Calculated properties

Task: estimate the r2SCAN result for Ni3ZnAl2 (space group P4/mmm, #123).
Answer: total spin moment 0.00 μB per formula unit

Task: estimate the HSE06 result for Be2BrCl3 (space group Pc, #7).
Answer: total spin moment per formula unit 0.00 μB

Task: estimate the HISS result for PrAlO3 (praseodymium orthoaluminate) (space group R-3c, #167) (remark: other calculations of this phase find no net moment).
Answer: total magnetic moment per formula unit 2.0 μB

Task: estimate the r2SCAN result for CsRb2PdF6 (space group P2_1/c, #14).
Answer: magnetic moment 0.00 μB per formula unit

Task: estimate the revPBE result for SrCoCO2 (space group P4/mmm) (remark: another spin order may be lower).
Answer: total magnetic moment per formula unit 0.64 μB

Q: What does r2SCAN+rVV10 give for RbGaS2 (space group C2/c, #15)?
A: The magnetic moment is 0.00 μB/formula unit.

Q: What does OFR2 give for Zr3C2 (space group R-3m, #166)?
A: The magnetic moment is 0.00 μB per formula unit.

Task: estimate the r2SCAN result for Lu2Y (space group R-3m, #166) (remark: the magnetic order is undecided).
Answer: net moment 1.6 μB/formula unit